* tetragonal BaIrAuSb2 (P4/nmm, #129): r2SCAN+rVV10 permittivity at 633 nm (ε1) 0.04, permittivity at 633 nm (ε2) 12
* cubic Hf4BN3 (Pm-3m, #221): r2SCAN permittivity at 633 nm (ε1) -3.2, permittivity at 633 nm (ε2) 12
* tetragonal MgNbPt6 (P4/mmm, #123): r2SCAN permittivity at 633 nm (ε1) 10, permittivity at 633 nm (ε2) 30
* orthorhombic MgRhP (Pnma, #62): r2SCAN permittivity at 633 nm (ε1) -1.8, permittivity at 633 nm (ε2) 11
* rhombohedral Ir (R-3m, #166): r2SCAN permittivity at 633 nm (ε1) -18, permittivity at 633 nm (ε2) 37
* hexagonal YRhSb (P-62m, #189): r2SCAN permittivity at 633 nm (ε1) 11, permittivity at 633 nm (ε2) 14
* tetragonal CaRhSn (P4/nmm, #129): r2SCAN permittivity at 633 nm (ε1) -0.73, permittivity at 633 nm (ε2) 17
* orthorhombic ScSe3 (Cmcm, #63): r2SCAN+rVV10 permittivity at 633 nm (ε1) -4.9, permittivity at 633 nm (ε2) 3.0